First-principles data

Crystal, Symmetry, Case, Theory, Result
zinc-blende CdS, F-43m, -1% uniaxial strain along [001], vdW-DF-cx, "energy relative to the unstrained structure 0.203 meV per atom; uniaxial stress (+ tensile, − compressive) -0.269 GPa"
TiSi3C4, Pmm2, "+1% biaxial strain in the (001) plane, other dimensions held", r²SCAN+D3(BJ)-ATM, energy relative to the unstrained structure 3.258 meV per atom; average in-plane stress (σ_xx + σ_yy)/2 (tensile > 0) 4.682 GPa
Sc₆AlN₇, Immm, -0.8% biaxial strain in the (001) plane, r²SCAN, energy relative to the unstrained structure 2.248 meV per atom; average in-plane stress (σ_xx + σ_yy)/2 (tensile > 0) -4.160 GPa
Sc₃BiSeTe₅, Cm, "+2% biaxial strain in the (100) plane, other dimensions held", rVV10, energy relative to the unstrained structure 6.818 meV per atom; average in-plane stress (σ_xx + σ_yy)/2 (tensile > 0) 1.681 GPa
HfMo₂O₈, P3̄m1, -3.6% biaxial strain in the (0001) plane, rVV10, energy relative to the unstrained structure 14.69 meV per atom; average in-plane stress (σ_xx + σ_yy)/2 (tensile > 0) -4.001 GPa
Ba₂Ru₂AsPF₂, Imma, +4.5% shear strain between [100] and [001], PBEsol, energy relative to the unstrained structure 4.778 meV per atom; τ_shear 1.737 GPa
GeSi3C4, P-4m2, +1.5% uniaxial strain along [001], GFN1-xTB (tight binding), "energy relative to the unstrained structure 1.915 meV per atom; uniaxial stress (+ tensile, − compressive) 3.582 GPa"
K₂OsBr₆, Fm3̄m, "+2% uniaxial strain along [111], other dimensions held", MACE-MPA-0 (machine-learned potential), "energy relative to the unstrained structure 0.660 meV per atom; uniaxial stress (+ tensile, − compressive) 0.303 GPa"
ordered In₀.₂₅Ga₀.₇₅N, P4̄m2, +0.75% uniaxial strain along [100], r²SCAN, "energy relative to the unstrained structure 0.519 meV per atom; uniaxial stress (+ tensile, − compressive) 1.866 GPa"
Rb₃WO₃F₃, R3, +1.5% shear strain between [1-100] and [11-20], PBEsol, energy relative to the unstrained structure 0.168 meV per atom; τ_shear 0.190 GPa
H4SnP2F2, C2/m, -1% biaxial strain in the (001) plane, LDA, energy relative to the unstrained structure 0.752 meV per atom; average in-plane stress (σ_xx + σ_yy)/2 (tensile > 0) -0.821 GPa
Mg2Hg3Se3Te2, R3m, -3% biaxial strain in the (0001) plane, r²SCAN, energy relative to the unstrained structure 13.63 meV per atom; average in-plane stress (σ_xx + σ_yy)/2 (tensile > 0) -2.405 GPa
InCdGaF₆, P312, "+3.6% biaxial strain in the (0001) plane, other dimensions held", r²SCAN, energy relative to the unstrained structure 16.89 meV per atom; average in-plane stress (σ_xx + σ_yy)/2 (tensile > 0) 4.138 GPa
Ba₃Mg₂Cu₂Bi₄, P3̄m1, +1% biaxial strain in the (0001) plane, SevenNet-l3i5+D3(BJ) (machine-learned potential), energy relative to the unstrained structure 1.443 meV per atom; average in-plane stress (σ_xx + σ_yy)/2 (tensile > 0) 0.727 GPa
AuCuF₆, R3̄, +1.5% shear strain between [0001] and [11-20], PBEsol, energy relative to the unstrained structure 0.246 meV per atom; τ_shear 0.374 GPa
CoAg, R3̄m, +1.6% biaxial strain in the (0001) plane, EAM (force field), energy relative to the unstrained structure 5.830 meV per atom; average in-plane stress (σ_xx + σ_yy)/2 (tensile > 0) 3.956 GPa